LDA predicts that Ga2TiZn (P4/mmm, no. 123) (with the lattice vectors of MgTiGa2) has a lowest optical phonon at the zone centre (negative if imaginary) of 130.6 cm⁻¹.

r2SCAN+rVV10 with HSE06 band edges predicts that a germanium vacancy in CdCu2GeTe2Se2 (Fmm2, no. 42) (in the growth environment that most promotes this defect) has a formation energy with Fermi level in mid gap of 2.66 eV.